First-principles data

formula	space group	method	interband ε2 (0.5 eV)	interband ε2 (0.75 eV)	interband ε2 (1 eV)	interband ε2 (1.25 eV)	interband ε2 (1.5 eV)	interband ε2 (2 eV)
HfNbPdTi	P4mm	r²SCAN	71	64	49	33	28	22
AsGaNi6	P4/mmm	r²SCAN	43	44	77	68	57	25